Simulation summary

r2SCAN+rVV10 run on C14H12Cl2F3NO5 (space group P1) finished: calculated minimum vertical gap between the valence and conduction bands = 3.72 eV
r2SCAN+U+rVV10 run on CsPuVCl6 (space group P312) finished: magnetisation μ0M = 0.077 T
HSE06 run on CaHgSn (space group P63mc), (10-10) facet, 8.3 Å film (remark: doubtful: it includes the strain energy of another functional's geometry) finished: E_surf = 0.94 J/m²
r2SCAN on a learned potential's paths run on eta-Ta2N3 (space group Pnma), interstitial nitrogen diffusion, path: the easiest finished: activation energy for migration = 0.97 eV
r2SCAN run on rock salt strontium oxide finished: lattice thermal conductivity along the most conductive direction at room temperature (BTE, r2SCAN) = 13.44 W/m-K, relative increase in r²SCAN κ_lat at room temperature on removing phonon-isotope scattering = 0.34 %
r2SCAN run on CuAu-ordered copper aluminum disulfide (remark: signs depend on the cell's orientation) finished: electronic part of the linear electro-optic coefficient r13 = -0.89 pm/V, electronic part of the linear electro-optic coefficient r51 = -0.84 pm/V
r2SCAN run on beta-cryolite (sodium hexafluoroaluminate) (space group Immm) finished: band gap pressure coefficient = 86.2 meV/GPa, calculated band gap volume deformation potential = -3.88 eV, calculated logarithmic volume derivative of the minimum direct bandgap = -3.88 eV, bulk modulus B = 45.1 GPa
r2SCAN run on Sc6ReO12 (space group R-3) finished: 1D u_rms(Sc) at 298 K = 0.071 angstrom, 1D u_rms(Re) at 298 K = 0.053 angstrom, 1D u_rms(O) at 298 K = 0.081 angstrom
r2SCAN run on Y7AgS5 (space group Cmcm) finished: density of states at the Fermi level = 0.52 per eV per atom
HSE06 run on rock salt magnesium oxide, migration of the In_Mg–Vac_Mg pair, singly negative finished: Em (3D) = 2.27 eV, peak energy of the highest guest-atom jump = 2.27 eV
r2SCAN+U run on MgMnV4O12 (space group C2) finished: effective density of states for holes at room temperature = 6.6e+20 per cm³, energy separation to the next valence band of the same spin = 0.07 eV, energy separation between the spin-up and spin-down valence-band maxima = 1.39 eV
r2SCAN run on KPa(AsO4)2 (space group P-3m1) finished: DOS effective mass md* of the conduction band = 21 mₑ, conduction band effective density of states Nc at room temperature = 2.4e+21 per cm³, energy separation between the two lowest conduction bands = 0.31 eV, effective mass of holes = 5.6 mₑ, hole density-of-states effective mass = 15 mₑ, effective density of states for holes at room temperature = 1.4e+21 per cm³